First-principles data

Task: estimate the r²SCAN result for tetragonal Cu2InF8 in I422, tetragonal.
Answer: intraband plasma frequency 1.07 eV, √⟨v_F²⟩ 1.14 ×10⁵ m/s, interconnect figure of merit ρλ 52.8 ×10⁻¹⁶ Ω m², ωp,min 0.90 eV, largest principal plasma frequency 1.34 eV and ρλ product along the best axis 36.7 ×10⁻¹⁶ Ω m²

Task: estimate the r²SCAN result for orthorhombic La11Au4Al9 in Cmmm, orthorhombic.
Answer: intraband plasma frequency 2.35 eV, √⟨v_F²⟩ 3.18 ×10⁵ m/s, interconnect figure of merit ρλ 30.3 ×10⁻¹⁶ Ω m², ωp,min 1.62 eV, largest principal plasma frequency 3.32 eV and ρλ product along the best axis 16.1 ×10⁻¹⁶ Ω m²

Task: estimate the r²SCAN result for DyCu2Si2 in I4/mmm.
Answer: intraband plasma frequency 5.07 eV, √⟨v_F²⟩ 8.08 ×10⁵ m/s, interconnect figure of merit ρλ 15.9 ×10⁻¹⁶ Ω m², ωp,min 5.03 eV, largest principal plasma frequency 5.09 eV and ρλ product along the best axis 14.2 ×10⁻¹⁶ Ω m²

Q: What does r²SCAN give for hexagonal DyPt4In4 in P63/mmc, hexagonal?
A: The intraband plasma frequency is 5.05 eV, the √⟨v_F²⟩ is 7.35 ×10⁵ m/s, the interconnect figure of merit ρλ is 15.1 ×10⁻¹⁶ Ω m², the ωp,min is 2.52 eV, the largest principal plasma frequency is 5.92 eV and the ρλ product along the best axis is 11.2 ×10⁻¹⁶ Ω m².

Q: What does r²SCAN give for tetragonal Mg4Pt15In in P4/mmm, tetragonal?
A: The intraband plasma frequency is 5.05 eV, the √⟨v_F²⟩ is 4.06 ×10⁵ m/s, the interconnect figure of merit ρλ is 8.98 ×10⁻¹⁶ Ω m², the ωp,min is 4.11 eV, the largest principal plasma frequency is 5.46 eV and the ρλ product along the best axis is 7.68 ×10⁻¹⁶ Ω m².

Task: estimate the r²SCAN result for BaSrIn2Ge2 in P-3m1.
Answer: intraband plasma frequency 3.36 eV, √⟨v_F²⟩ 5.84 ×10⁵ m/s, interconnect figure of merit ρλ 26.1 ×10⁻¹⁶ Ω m², ωp,min 3.32 eV, largest principal plasma frequency 3.38 eV and ρλ product along the best axis 25.8 ×10⁻¹⁶ Ω m²

Task: estimate the r²SCAN result for monoclinic Hf3NiGe3 in C2/m, monoclinic.
Answer: intraband plasma frequency 2.40 eV, √⟨v_F²⟩ 2.87 ×10⁵ m/s, interconnect figure of merit ρλ 27.9 ×10⁻¹⁶ Ω m², ωp,min 2.18 eV, largest principal plasma frequency 2.63 eV and ρλ product along the best axis 25.9 ×10⁻¹⁶ Ω m²

Q: What does r²SCAN give for BaSrSn3 in Cmcm?
A: The intraband plasma frequency is 2.78 eV, the √⟨v_F²⟩ is 5.64 ×10⁵ m/s, the interconnect figure of merit ρλ is 37.9 ×10⁻¹⁶ Ω m², the ωp,min is 1.60 eV, the largest principal plasma frequency is 3.43 eV and the ρλ product along the best axis is 25.8 ×10⁻¹⁶ Ω m².

Task: estimate the r²SCAN result for EuPt2Si2 in I4/mmm.
Answer: intraband plasma frequency 4.14 eV, √⟨v_F²⟩ 4.22 ×10⁵ m/s, interconnect figure of merit ρλ 13.4 ×10⁻¹⁶ Ω m², ωp,min 3.02 eV, largest principal plasma frequency 4.60 eV and ρλ product along the best axis 11.0 ×10⁻¹⁶ Ω m²

Q: What does r²SCAN give for hexagonal TiPdSb in P-62m, hexagonal?
A: The intraband plasma frequency is 0.87 eV, the √⟨v_F²⟩ is 2.02 ×10⁵ m/s, the interconnect figure of merit ρλ is 151 ×10⁻¹⁶ Ω m², the ωp,min is 0.86 eV, the largest principal plasma frequency is 0.90 eV and the ρλ product along the best axis is 142 ×10⁻¹⁶ Ω m².

Task: estimate the r²SCAN+rVV10 result for monoclinic Ni2RhSe6 in C2/m, monoclinic.
Answer: intraband plasma frequency 3.21 eV, √⟨v_F²⟩ 5.49 ×10⁵ m/s, interconnect figure of merit ρλ 28.5 ×10⁻¹⁶ Ω m², ωp,min 2.58 eV, largest principal plasma frequency 3.56 eV and ρλ product along the best axis 23.5 ×10⁻¹⁶ Ω m²

Q: What does r²SCAN give for Ba2Pt6GaGe in R-3m?
A: The intraband plasma frequency is 3.33 eV, the √⟨v_F²⟩ is 4.47 ×10⁵ m/s, the interconnect figure of merit ρλ is 23.0 ×10⁻¹⁶ Ω m², the ωp,min is 1.78 eV, the largest principal plasma frequency is 3.88 eV and the ρλ product along the best axis is 17.4 ×10⁻¹⁶ Ω m².

Task: estimate the r²SCAN result for Rh3PtBi4 in P2/m.
Answer: intraband plasma frequency 5.69 eV, √⟨v_F²⟩ 6.79 ×10⁵ m/s, interconnect figure of merit ρλ 11.0 ×10⁻¹⁶ Ω m², ωp,min 5.15 eV, largest principal plasma frequency 6.09 eV and ρλ product along the best axis 9.57 ×10⁻¹⁶ Ω m²

Task: estimate the r²SCAN+rVV10 result for NbW3S8 in Pmm2.
Answer: intraband plasma frequency 1.68 eV, √⟨v_F²⟩ 3.14 ×10⁵ m/s, interconnect figure of merit ρλ 55.0 ×10⁻¹⁶ Ω m², ωp,min 0.94 eV, largest principal plasma frequency 2.23 eV and ρλ product along the best axis 30.5 ×10⁻¹⁶ Ω m²

Task: estimate the r²SCAN result for cubic VMnRuGa in F-43m, cubic.
Answer: intraband plasma frequency 1.86 eV, √⟨v_F²⟩ 2.02 ×10⁵ m/s and interconnect figure of merit ρλ 30.8 ×10⁻¹⁶ Ω m²

Q: What does r²SCAN give for orthorhombic VRh2Pt3 in Fddd, orthorhombic?
A: The intraband plasma frequency is 3.92 eV, the √⟨v_F²⟩ is 2.86 ×10⁵ m/s, the interconnect figure of merit ρλ is 10.5 ×10⁻¹⁶ Ω m², the ωp,min is 3.43 eV, the largest principal plasma frequency is 4.49 eV and the ρλ product along the best axis is 8.82 ×10⁻¹⁶ Ω m².